Calculated properties

crystal & symmetry & method & result \\
\hline
Ba₂GeS₄ & Ama2, orthorhombic & r2SCAN meta-GGA & unit cell volume 819.9 Å³; number of atoms in the cell 28; volume per atom 29.28 Å³ \\
CdAlAsSe & R3m, rhombohedral & r2SCAN meta-GGA & unit-cell volume (hexagonal axes) 304.8 Å³; number of formula units Z 3 \\
AsNS2F6 & C2/m & PET-OMat-S+D3(BJ) (machine-learned potential) & unit cell volume (20 atoms) 317.1 Å³; volume per atom 15.86 Å³ \\
NiAs-type TiAs & P63/mmc & DFT (PBEsol) & cell volume (Z = 2) 68.38 Å³ \\
fluorite ThO₂ & - & BEEF-vdW & cell volume 179.4 Å³; number of atoms in the cell 12 \\
Se & C2 & r2SCAN+D3(BJ) & unit cell volume 162.1 Å³; number of atoms in the cell 6 \\
SrC₂N₂S₂ & C2/c, monoclinic & PET-OMat-S (machine-learned potential) & unit cell volume (28 atoms) 559.6 Å³ \\
Si₄CGe₃ & Amm2, orthorhombic & DFT (PBE) & unit cell volume (Z = 2) 300.4 Å³ \\
Li₂CdSn & F-43m, cubic & r2SCAN meta-GGA & volume of the conventional unit cell 309.5 Å³; number of formula units Z 4; volume per atom 19.34 Å³ \\
NiCu₄P₂ & Cmcm, orthorhombic & r2SCAN+rVV10 & unit cell volume (Z = 4) 354.2 Å³ \\
BaAu2Ga5 & C2/m & r2SCAN meta-GGA & volume of the conventional unit cell (Z = 2) 333.6 Å³ \\
BaCaS2 & P63/mmc & r2SCAN+D3(BJ)-ATM & cell volume 217.1 Å³; number of formula units Z 2 \\